According to TASK, As1 Ba1 Mn1 (space group P4/nmm) (remark: other calculations of this phase find no net moment) has a total magnetic moment of 3.76 μB per formula unit.
At the DFT-r2SCAN level, Sc6 Te2 Zn1 (space group P6̄2m) shows a total magnetic moment of 0.00 μB per formula unit.
According to vdW-DF2, A15 trivanadium silicide (space group Pm3̄n) has a total magnetic moment of 0.00 μB per formula unit.
At the DFT-r2SCAN level, Sr2AlS3 (space group Pmc21) shows a total magnetic moment of 0.00 μB per formula unit.
At the DFT-r2SCAN level, F2 O1 U1 (space group Cmcm) (remark: the magnetic order is undecided) shows a total magnetic moment of 2.0 μB per formula unit.
According to AM05, TiV3O8 (space group P2/m) (remark: another spin order may be lower) has a total magnetic moment of 3.00 μB per formula unit.
According to DFT-r2SCAN, MgBePtO4 (space group Pnma) has a total magnetic moment of 0.00 μB per formula unit.
At the DFT-r2SCAN level, Al8 Ce1 Mn4 (space group I4/mmm) shows a total magnetic moment of 0.00 μB per formula unit.